Simulation summary

formula  symmetry  case  theory  remark  result
Ba₂BiScTi₂O₉  No. 65  -  r2SCAN  -  ΔE_f -3.0 eV per atom
Cu₂In₂SiS₆  No. 9  -  Boltzmann equation in r²SCAN  -  relative coherence contribution to the lattice thermal conductivity at room temperature (BTE, r2SCAN) 16.78 %; r2SCAN Boltzmann-transport lattice thermal conductivity anisotropy (highest/lowest direction) at room temperature 1.14; lowest directional κ_L at room temperature (r2SCAN, phonon BTE) 1.09 W/mK; average relative linewidth ⟨Γ/ω⟩ at room temperature from the r2SCAN phonon Boltzmann equation 7.11 %; average lattice thermal conductivity at room temperature from the Boltzmann transport equation with r2SCAN 1.18 W/mK
trimagnesium dinitride  No. 60  bands: hse06, direction: fastest, kelvin: 600, field: 100, length: 50  ensemble Monte Carlo (on r²SCAN's valleys corrected by HSE06)  -  peak electron drift velocity at 600 K 2.33 10⁷ cm/s; applied field at 600 K needed to bring electrons to 90% of their highest drift velocity 190 kV/cm; electron peak-velocity field at 600 K 260 kV/cm; 600 K electron velocity roll-off from the peak field E_p to 2E_p 31 %; v_drift (electrons, F = 100 kV/cm, T = 600 K) 1.29 10⁷ cm/s; ensemble-averaged electron energy at a field of 100 kV/cm and a lattice temperature of 600 K 0.114 eV
ZrPt2  I4/mmm  -  r2SCAN  -  calculated bandgap energy 0.0 eV
titanium triselenide  No. 11  electron carriers  r²SCAN + SOC  The undoped crystal's own electrons and holes change the coefficient by 10 μV/K or more up to 10¹⁹ per cm³ at 300 K, up to 10²⁰ at 600 K and up to 10²⁰ at 900 K, and the second set's often at heavier doping and lower temperature too. Those values hang on the gap, and on giving electrons and holes the same relaxation time. r2SCAN usually makes a gap too narrow. HSE06 gives these bands a gap of 0.46 eV  Seebeck coefficient (1e+18 cm⁻³ doping, 600 K) -135 μV K⁻¹; Seebeck coefficient (1e+19 cm⁻³ doping, 600 K) -161 μV K⁻¹; Seebeck coefficient (1e+20 cm⁻³ doping, 600 K) -251 μV K⁻¹; Seebeck coefficient (1e+21 cm⁻³ doping, 600 K) -126 μV K⁻¹
Sc₂ZrPt₃  No. 71  -  SevenNet-l3i5 (machine-learned potential)  -  min. optical phonon freq. at Γ (imag. as negative) 44.16 cm-1
NiInF₆  No. 2  -  HSE06  -  calculated smallest direct gap 3.08 eV
SiP₂Se₆  No. 146  -  r²SCAN and r²SCAN+rVV10  signs depend on the cell's orientation  purely electronic Pockels coefficient r22 2.41 pm/V; purely electronic Pockels coefficient r33 1.20 pm/V; purely electronic Pockels coefficient r41 0.00 pm/V; purely electronic Pockels coefficient r11 0.08 pm/V; purely electronic Pockels coefficient r13 -0.02 pm/V; purely electronic Pockels coefficient r51 -0.03 pm/V
RbK₃Cu₂P₂  No. 6  -  r²SCAN+rVV10  -  volume 26 A^3/atom
Ba2OPo  P4/nmm  -  DD-RSH-CAM  -  calculated bandgap energy 2.9 eV
elemental fluorine  No. 69  at 3 GPa  HSE06+D3  doubtful: two programs disagree under rVV10  longest F–X distance (X = first-shell neighbor) 1.387 Å; dilatation ΔV/V -21.28 %
Y₂AuZn₂  No. 12  -  r2SCAN  -  unscreened plasma energy of the conduction electrons 3.32 eV; lowest principal unscreened plasma frequency 2.49 eV; lowest plasmon energy 12.64 eV; localised surface plasmon Q factor (−ε_1/ε_2) for 633 nm light 0.83; fraction of incident sunlight absorbed by an opaque specimen 36 %; visible light transmittance of a 10 nm film 41 %
MoGaSb  No. 107  on the lattice of MoAlSb  r2SCAN  -  mean nearest-neighbour (NN) spacing 2.761 Å; average of the 10 shortest interatomic distances from the Ga site 2.839 Å
C₁₂H₁₁CdCl₂N₅O₃  No. 2  -  r²SCAN+rVV10  -  hole mass m_h at 30 degrees from [111̄] 1.0 m0; hole mass m_h at 4 degrees from [11̄1] 4.3 m0
CaY₃  No. 187  -  r2SCAN  -  Fermi-level density of states 0.72 per eV per atom
K₂PdH₄  No. 139  -  r2SCAN  -  conduction-band effective mass parallel to the ab plane 0.67 m0; m_e* along c 1.8 m0